Simulation summary

DD-RSH-CAM run on Ag2HfF6 in P-62m, S on F's site, site 3g at 0.66 0 0.5 (remark: further charges may be stable) finished: (0/+) thermodynamic transition level above the valence band edge = 2.70 eV, (0/+) thermodynamic transition level below the conduction band edge = 4.55 eV, (-/0) thermodynamic transition level above the valence band edge = 3.99 eV, (-/0) thermodynamic transition level below the conduction band edge = 3.27 eV
r2SCAN+rVV10 with HSE06 band edges run on GeSb2Te4 in R3m, Ge self-interstitial (remark: further charges may be stable) finished: (0/2+) thermodynamic transition level above the valence band edge = 0.31 eV, (0/2+) thermodynamic transition level below the conduction band edge = 0.09 eV
hybrid DFT (HSE06) run on glassy Al42.86N14.29O42.86 (at.%), O self-interstitial, mean over sites (remark: this method failed its lab check in oxides; a learned potential made the glass; the carrier often lies away from the defect) finished: (2-/-) thermodynamic transition level above the valence band edge = 1.87 eV, (2-/-) thermodynamic transition level below the conduction band edge = 2.70 eV, (2-/+) thermodynamic transition level above the valence band edge = 1.91 eV, (2-/+) thermodynamic transition level below the conduction band edge = 2.66 eV
hybrid DFT (HSE06) run on glassy La18.18Si18.18O63.64 (at.%), La-site Al, mean over sites (remark: this method failed its lab check; a learned potential made the glass) finished: (0/+) thermodynamic transition level above the valence band edge = 0.95 eV, (0/+) thermodynamic transition level below the conduction band edge = 4.88 eV
DD-RSH-CAM run on orthoenstatite-type MgGeO3, vacancy on the O sublattice, site 8c at 0.03 0.69 0.49 (remark: further charges may be stable) finished: (0/2+) thermodynamic transition level above the valence band edge = 4.16 eV, (0/2+) thermodynamic transition level below the conduction band edge = 2.99 eV
DD-RSH-CAM run on HgPbP14 in Pnma, interstitial H finished: (-/+) thermodynamic transition level above the valence band edge = 1.47 eV, (-/+) thermodynamic transition level below the conduction band edge = 0.63 eV
hybrid DFT (HSE06) run on ScInS3 in Cmc2_1, Sc-site vanadium finished: (-/0) thermodynamic transition level above the valence band edge = 1.47 eV, (-/0) thermodynamic transition level below the conduction band edge = 1.20 eV
hybrid DFT (HSE06) run on Ag2GaBS4 in I-4, vacancy on the B sublattice (remark: further charges may be stable) finished: (-/+) thermodynamic transition level above the valence band edge = 0.75 eV, (-/+) thermodynamic transition level below the conduction band edge = 2.07 eV, (3-/-) thermodynamic transition level above the valence band edge = 1.46 eV, (3-/-) thermodynamic transition level below the conduction band edge = 1.35 eV